DFT results

CdBe3Te4 (I-42m) was studied in vdW-DF3-opt2, where its formation energy equals -0.34 eV/atom.
Within HSE06, Hf(BO3)F (Pmma) is found to have a formation energy of -3.22 eV/atom.